Computed values

Compound	Space group	Method	Result	experiment
BiY₆As₅	C2/m	r²SCAN+rVV10	shear modulus μ 53.0 GPa; modulus of elasticity 130 GPa; Poisson's ratio ν 0.22; crystal density 6.06 g cm⁻³; bulk modulus 78.5 GPa; universal anisotropy 0.62	-
Ca2InN	Cmcm	DFT (r2SCAN)	shear modulus μ 33.3 GPa; modulus of elasticity 81.2 GPa; Poisson's ratio ν 0.22; crystal density 3.95 g cm⁻³; bulk modulus 47.0 GPa; universal anisotropy 0.43	Ca2InN (orthorhombic): density 3.915 g/cm³ (single crystal, 160 K, X-ray density from lattice parameters)
Al₂(HPO₃)₃·4H₂O	P2₁	DFT (r2SCAN)	shear modulus μ 20.2 GPa; modulus of elasticity 50.7 GPa; Poisson's ratio ν 0.26; crystal density 2.14 g cm⁻³; bulk modulus 30.4 GPa; universal anisotropy 3.3	-
MgGeSi	Cmcm	DFT (r2SCAN)	shear modulus μ 22 GPa; modulus of elasticity 60 GPa	-